First-principles data

RuPt3Ni2 [P3m1]
functional: HSE06
remark: doubtful
unit cell volume (6 atoms): 85.03 Å³
volume per atom: 14.17 Å³

rhombohedral PbSnSTe [R3m, no. 160]
functional: LDA
unit cell volume (hexagonal axes): 335.7 Å³
number of formula units Z: 3

zinc-blende CdSe [F-43m, no. 216]
functional: HSE06
unit cell volume (8 atoms): 232.1 Å³

tetragonal PdSr4Ba11O16 [I4/mmm, no. 139]
functional: r2SCAN0
cell volume V (Z = 2): 1241 Å³

orthorhombic InCu2 [Cmcm, no. 63]
functional: HISS
volume of the unit cell (12 atoms): 182.7 Å³

cubic ZrSrF6 [Fm-3m, no. 225]
functional: r2SCAN
unit cell volume (32 atoms): 697.5 Å³
volume per atom: 21.80 Å³

Sr2Pt4As2P [I-4m2]
functional: r2SCAN
volume of the conventional unit cell: 358.2 Å³
number of formula units Z: 2

monoclinic In3Na2Br5 [C2/m, no. 12]
functional: MACE-MPA-0 (machine-learned potential)
unit-cell volume: 686.1 Å³
number of formula units Z: 2